First-principles data

When CsNa₂As [R3̄m] is calculated with PBEsol+D3, the E − E(Pmmn) is 24.03 meV atom⁻¹.